Compound; Space group; Functional; Remark; Magnetic moment [μB/formula unit]
MnSi₂WY; I4̄m2, no. 119; DFT-r2SCAN; -; 2.58
Li₄O₈P₂Zn; P2₁/c, no. 14; r2SCAN+U; -; 0.00
ISbTe; P6₃mc, no. 186; r2SCAN+rVV10; -; 0.00
perovskite F₃KMg; Pm3̄m, no. 221; DFT-r2SCAN; -; 0.00
Cu₃Fe₂; I4/mmm, no. 139; DFT-PBEsol; another spin order may be lower; 5.14
Ba₂CuO₆U; I4/m, no. 87; DFT-HSE06; other calculations of this phase find no net moment; 1.0
AgHgAsS3; Cc; DFT-r2SCAN; -; 0.00
KMnO2; Pmmn; r2SCAN+rVV10; -; 0.00
Mg₁₃Ni₂Pb₂; I4/mmm, no. 139; DFT-r2SCAN; -; 0.00
CaCu5-type Cu₅Gd; -; DFT-r2SCAN; -; 7.46
Cs₂Cu₂F₉; P4/mmm, no. 123; DFT-r2SCAN; -; 1.00
BaCo₄Pt₂; C2/m, no. 12; DFT-r2SCAN; the magnetic order is undecided; 7.43